{"formula": "ordered Mg₀.₇₅Zn₀.₂₅O", "sg": "#166", "xc": "PBE", "unit cell volume (hexagonal axes, 24 atoms) [Å³]": 234.2}